[PBEsol+DMFT] trigonal C4MoNbSi2 [P3m1]: linear specific heat coefficient γ = 8.448 mJ/(mol K²)
[PBEsol+DMFT] tetragonal BaFeP2Rh [I-4m2], +1% uniaxial strain along [001]: linear specific heat coefficient γ = 5.500 mJ/(mol K²)
[PBEsol+DMFT] tetragonal FeRu2 [I4/mmm]: linear specific heat coefficient γ = 16.215 mJ/(mol K²)
[PBEsol+DMFT] Mn4PdNi [Amm2]: linear specific heat coefficient γ = 26.370 mJ/(mol K²)
[PBEsol+DMFT] Co2Pb5 [R-3m], on the lattice of Pt2Pb5: linear specific heat coefficient γ = 21.490 mJ/(mol K²)
[PBEsol+DMFT] (100)-oriented tetragonal CoLaSb2 surface [P4/nmm], 8.7 Å film: linear specific heat coefficient γ = 20.116 mJ/(mol K²)
[PBEsol+DMFT] rhombohedral PbPd5 [R32]: linear specific heat coefficient γ = 5.958 mJ/(mol K²)
[PBEsol+DMFT] (110)-oriented tetragonal RuTa4 surface [I4/m], 5.1 Å film: linear specific heat coefficient γ = 26.285 mJ/(mol K²)
[PBEsol+DMFT] Sc3VN4 [P2/c]: linear specific heat coefficient γ = 22.504 mJ/(mol K²)
[PBEsol+DMFT] monoclinic S10Sn3V2 [C2/m]: linear specific heat coefficient γ = 18.78 mJ/(mol K²)
[PBEsol+DMFT] tetragonal AgLu2Pd [P4/mmm], on the lattice of Y2PdAg: linear specific heat coefficient γ = 5.624 mJ/(mol K²)
[PBEsol+DMFT] (11-20)-oriented rhombohedral GaO2Pd surface [R-3m], 4.4 Å film: linear specific heat coefficient γ = 10.760 mJ/(mol K²)
[PBEsol+DMFT] orthorhombic Ta5V [Cmmm]: linear specific heat coefficient γ = 23.064 mJ/(mol K²)
[PBEsol+DMFT] hexagonal Ni7Pt [P-6m2], +1.5% uniaxial strain along [11-20], other dimensions held: linear specific heat coefficient γ = 143.60 mJ/(mol K²)
[PBEsol+DMFT] tetragonal GeNiS2 [P4/nmm]: linear specific heat coefficient γ = 3.564 mJ/(mol K²)
[PBEsol+DMFT] Ni7Cu2 [P-31m], (11-20) surface, 4.3 Å film: linear specific heat coefficient γ = 363.96 mJ/(mol K²)
[PBEsol+DMFT] trigonal CMg2NTi4 [P-3m1]: linear specific heat coefficient γ = 16.576 mJ/(mol K²)
[PBEsol+DMFT] tetragonal AlV2 [I4/mmm]: linear specific heat coefficient γ = 8.163 mJ/(mol K²)
[PBEsol+DMFT] monoclinic S2Se6Sn3V [P2/m]: linear specific heat coefficient γ = 39.20 mJ/(mol K²)
[PBEsol+DMFT] orthorhombic AgO2Pd [Pmmm], on the lattice of AgCuO2: linear specific heat coefficient γ = 2.948 mJ/(mol K²)
[PBEsol+DMFT] (11-20)-oriented rhombohedral NiRuSi3W surface [R3m], 3.9 Å film: linear specific heat coefficient γ = 7.584 mJ/(mol K²)
[PBEsol+DMFT] rhombohedral Co3Si2 [R-3m], on the lattice of Co3Ge2: linear specific heat coefficient γ = 34.190 mJ/(mol K²)
[PBEsol+DMFT] HfTiN2 [R-3m]: linear specific heat coefficient γ = 4.356 mJ/(mol K²)
[PBEsol+DMFT] Y2Fe2In [Cmmm]: linear specific heat coefficient γ = 22.040 mJ/(mol K²)
[PBEsol+DMFT] Sc3Ni6Zn2In [Immm]: linear specific heat coefficient γ = 22.44 mJ/(mol K²)
[PBEsol+DMFT] tetragonal As2BaCo6 [P4/mmm], +2.4% biaxial strain in the (001) plane, other dimensions held: linear specific heat coefficient γ = 170.10 mJ/(mol K²)
[PBEsol+DMFT] orthorhombic Co6IrNi5 [Immm]: linear specific heat coefficient γ = 217.7 mJ/(mol K²)
[PBEsol+DMFT] tetragonal GaHfRh2 [I4/mmm]: linear specific heat coefficient γ = 2.508 mJ/(mol K²)
[PBEsol+DMFT] tetragonal NTiV [P4/nmm]: linear specific heat coefficient γ = 4.632 mJ/(mol K²)
[PBEsol+DMFT] CaLaPd2Pb2 [P-3m1]: linear specific heat coefficient γ = 6.858 mJ/(mol K²)
[PBEsol+DMFT] tetragonal Pt8Ti [I4/mmm]: linear specific heat coefficient γ = 21.672 mJ/(mol K²)
[PBEsol+DMFT] Ca2CuO3 [Immm], (100) surface, 4.8 Å film: linear specific heat coefficient γ = 1.836 mJ/(mol K²)